Compound, Space group, System, Functional, Remark, Result
rock-salt InP, Fm-3m, "+2.4% uniaxial strain along [110], other dimensions held", DFT-HSE06, -, density of states within about 0.2 eV of the Fermi energy 0.430 states/eV per atom; avg. Fermi velocity vF 8.063 10⁵ m/s; energy relative to the unstrained structure 4.111 meV atom⁻¹; stress along the uniaxial loading direction (positive for tension) 3.013 GPa
La2YO3, "P-3m1, no. 164", (0001) plane strained biaxially by -1.2%, rSCAN, -, density of states within about 0.2 eV of the Fermi energy 0.465 states/eV per atom; energy relative to the unstrained structure 2.382 meV atom⁻¹; mean in-plane stress (negative in compression) -1.942 GPa
Ir2Pt7, "P-31m, no. 162", -, DFT-r2SCAN, -, density of states within about 0.2 eV of the Fermi energy 1.538 states/eV per atom
EuGe2-type barium silicide, -, "(10-11)-oriented surface, film thickness 11.6 Å", DFT-PBEsol, -, density of states within about 0.2 eV of the Fermi energy 0.479 states/eV per atom
Hf2PtPd, Cmmm, -, DFT-PBEsol, doubtful: it relaxed to a cell whose proportions differ from the given one's by over 8%, density of states within about 0.2 eV of the Fermi energy 0.881 states/eV per atom; avg. Fermi velocity vF 5.346 10⁵ m/s; polycrystalline shear modulus in the Voigt-Reuss-Hill approximation 29.29 GPa; E_Hill 83.45 GPa; Hill-averaged Poisson ratio 0.425; polycrystalline longitudinal elastic wave velocity vl 3.805 km/s
Y4Sc3, "I4/mmm, no. 139", -, BEEF-vdW, -, density of states within about 0.2 eV of the Fermi energy 1.810 states/eV per atom
Sr6AlInO2, Fm-3m, +0.75% biaxial strain in the (001) plane, r2SCAN-L, -, density of states within about 0.2 eV of the Fermi energy 0.895 states/eV per atom
Pb2CGe, "R3m, no. 160", "ε = +1.5% along [0001], all other strain components zero", DFT-PBEsol, -, density of states within about 0.2 eV of the Fermi energy 0.271 states/eV per atom; avg. Fermi velocity vF 5.773 10⁵ m/s; energy relative to the unstrained structure 1.795 meV atom⁻¹; stress along the uniaxial loading direction (positive for tension) 1.470 GPa
PtCu6In, "P-6m2, no. 187", under an applied pressure of 7.5 GPa, DFT-PBEsol, -, density of states within about 0.2 eV of the Fermi energy 0.333 states/eV per atom
Lu3Ru2Pt, "P4/mmm, no. 123", -, DFT-r2SCAN, -, density of states within about 0.2 eV of the Fermi energy 0.410 states/eV per atom
PbSnSe2, -, "2D sheet, parallel bilayer, Pb-on-Sn stacking", rVV10, -, density of states within about 0.2 eV of the Fermi energy 0.362 states/eV per atom; adhesion energy between the two layers 0.660 J/m²
Y2La2O, P4/mmm, on the lattice of Y2Sc2O, BEEF-vdW, -, density of states within about 0.2 eV of the Fermi energy 1.016 states/eV per atom